HgBeS2 (space group Cm) was studied in r²SCAN (remark: signs depend on the cell's orientation), where its Pockels tensor component r33 equals -2.71 pm/V, its Pockels tensor component r53 equals 2.07 pm/V, its Pockels tensor component r23 equals 1.49 pm/V and its Pockels tensor component r13 equals -0.62 pm/V.